Simulation summary

At the r²SCAN level, Mg3WN4 (Pmn21) shows a r2SCAN band gap at 300 K of 3.55 eV.

At the r²SCAN level, ordered In<sub>1.5</sub>Al<sub>0.5</sub>O<sub>3</sub> (R-3) shows a r2SCAN band gap at 300 K of 1.82 eV.